Stillinger-Weber (force field) predicts that Zn3SSeTe [#156] has a volume of the unit cell (12 atoms) of 285.6 Å³.
r2SCAN gives rubidium tetrafluoroborate (RbBF4) [#62] a cell volume V of 363.1 Å³ and a number of formula units Z of 4.
PET-OMAD-S (machine-learned potential) gives MgCdTe2 [P3m1] a conventional cell volume of 270.5 Å³ and a number of formula units Z of 2.
r2SCAN+rVV10 gives tungstenite (tungsten disulfide) [#194] a volume of the unit cell (6 atoms) of 108.4 Å³.
PBE predicts that GeSi5N8 [I-4] has a unit cell volume (28 atoms) of 281.6 Å³.
MACE-MPA-0 (machine-learned potential) predicts that anatase hafnium oxide has a unit cell volume of 171.0 Å³ and a number of formula units Z of 4.
rev-vdW-DF2 gives PbSnSbCl [Amm2] a unit-cell volume of 241.8 Å³, a number of atoms in the cell of 8 and a volume per atom of 30.22 Å³.
r2SCAN gives SiGeO4 [#4] a cell volume (12 atoms) of 184.4 Å³ and a volume per atom of 15.37 Å³.
PBEsol predicts that cubic NbSrO3 has a unit cell volume of 64.87 Å³, a number of formula units Z of 1 and a volume per atom of 12.97 Å³.
PBE+U gives NbFeO3F2 [#63] a cell volume V of 381.1 Å³ and a number of formula units Z of 4.
PBE+U predicts that CuFeS2 [I-42d] has a volume of the conventional unit cell (16 atoms) of 305.9 Å³.
SevenNet-0 (machine-learned potential) predicts that In2AgNi2Co3 [#160] has a unit cell volume (hexagonal axes) of 339.3 Å³ and a number of atoms in the cell of 24.
SevenNet-0 (machine-learned potential) gives AlScIn2N4 [#160] a volume of the unit cell (hexagonal axes, 24 atoms) of 278.2 Å³.
WC gives rhombohedral nickel subsulfide a unit cell volume (hexagonal axes, Z = 3) of 192.8 Å³ and a volume per atom of 12.85 Å³.
PBEsol gives Ca2ZrTiO6 [Amm2] a cell volume of 258.1 Å³ and a number of atoms in the cell of 20.
r2SCAN+rVV10 gives barium cuprate (BaCuO2) [#63] a unit cell volume (Z = 4) of 254.9 Å³.
r2SCAN gives Zn2MgS3 [#9] a volume of the unit cell (24 atoms) of 492.7 Å³.
PET-OMat-S (machine-learned potential) predicts that MgCd2S3 [#9] has a cell volume V (24 atoms) of 601.9 Å³ and a volume per atom of 25.08 Å³.
MACE-MPA-0 (machine-learned potential) gives Al2BAs3 [#156] a volume of the conventional unit cell (Z = 1) of 122.9 Å³.
SevenNet-l3i5 (machine-learned potential) predicts that Ti2LaKO6 [#25] has a unit cell volume of 123.5 Å³ and a number of atoms in the cell of 10.
MACE-MPA-0 (machine-learned potential) predicts that RuMoSi [#216] has a unit cell volume of 198.9 Å³, a number of atoms in the cell of 12 and a volume per atom of 16.58 Å³.
PBEsol gives TaW3 [#223] a unit cell volume of 131.7 Å³ and a number of atoms in the cell of 8.
LDA gives Pb5SnTe6 [#162] a cell volume V (Z = 1) of 393.8 Å³.
PBE gives NaTl2MoF6 [Fm-3m] a conventional cell volume (40 atoms) of 676.8 Å³.